DFT results

SrPd4Ag (F-43m) by r²SCAN → states at the Fermi level 0.60 per eV per atom
LaCoSn2Bi (P4/mmm, No. 123) by r2SCAN+rVV10 → plasma frequency 3.89 eV, rms Fermi velocity 5.07 ×10⁵ m/s, resistivity times mean free path 17.4 ×10⁻¹⁶ Ω m², lowest plasma frequency 3.88 eV, highest plasma frequency 3.90 eV, resistivity times mean free path along best axis 17.4 ×10⁻¹⁶ Ω m²
Co2TiSi2 (I4/mmm, No. 139) by GGA-PBEsol → density of states within about 0.2 eV of the Fermi level 0.539 states/eV per atom, shear modulus (Hill average) 97.92 GPa, Young's modulus (Hill average) 251.8 GPa, elastic constant C11 297.7 GPa, elastic constant C12 143.0 GPa, elastic constant C13 131.3 GPa
MnFeW2P4 (P-3m1, No. 164), SL with (m, n) = (1, 1) by GGA-PBEsol → magnetic moment 0.2 μB/atom
CsGeSbI6 (P312, No. 149), pressurized to 1 GPa by HSE → volume 46 Å³/atom
VMoS4 (P-6m2, No. 187) by r2SCAN+SOC → magnetic anisotropy constant -0.18 MJ/m³, magnetic anisotropy energy -0.12 meV per magnetic atom, spin magnetisation 0.10 T
D019 MoCo3 (P6_3/mmc, No. 194), Y substituting for Mo (Y_Mo), 1 of 6 replaced by GGA-PBEsol → substitution energy 1.2 eV
Fe2Rh4Pt3 (P-1, No. 2) by r²SCAN → plasma frequency 3.18 eV, rms Fermi velocity 2.21 ×10⁵ m/s, resistivity times mean free path 12.0 ×10⁻¹⁶ Ω m², lowest plasma frequency 2.88 eV, highest plasma frequency 3.57 eV, resistivity times mean free path along best axis 10.1 ×10⁻¹⁶ Ω m²